Simulation summary

At the r2SCAN with spin–orbit coupling level, L12 CoPt3 shows a m_orb(Co) for M ∥ a of 0.063 μ_B and a m_orb(Pt) for M ∥ a of 0.046 μ_B.
At the r2SCAN with spin–orbit coupling level, CrNi5Rh2 [I4/mmm, #139] shows a m_orb(Rh) for M ∥ a of 0.050 μ_B.
According to r2SCAN with spin–orbit coupling, LuFe2B2 [I4/mmm, #139] has a μ_orb of Fe (spins ∥ c) of 0.030 μ_B, a m_orb(Fe) for M ∥ a of 0.039 μ_B and a m_orb(B) for M ∥ a of -0.002 μ_B.
According to r2SCAN with spin–orbit coupling, Ca2FeRhSn4 [Amm2] has a m_orb(Fe) for M ∥ a of 0.080 μ_B.
According to r2SCAN with spin–orbit coupling, Co2Ni2Rh [C2/m, #12] has a m_orb(Co) for M ∥ b of 0.080 μ_B and a m_orb(Ni) for M ∥ b of 0.048 μ_B.
At the r2SCAN with spin–orbit coupling level, HfCoRhCu [Pmmm, #47] shows a m_orb(Co) for M ∥ a of 0.045 μ_B, a m_orb(Rh) for M ∥ a of 0.010 μ_B, a m_orb(Co) for M ∥ b of 0.062 μ_B and a m_orb(Rh) for M ∥ b of 0.010 μ_B.
According to r2SCAN with spin–orbit coupling, Mn6NiGaN2 [Fm-3m, #225] has a m_orb(Mn) for M ∥ a of 0.005 μ_B, a m_orb(Ni) for M ∥ a of 0.061 μ_B and a m_orb(N) for M ∥ a of -0.002 μ_B.
According to r2SCAN with spin–orbit coupling, FeIrSi [Pnma, #62] has a μ_orb of Ir (spins ∥ c) of 0.012 μ_B.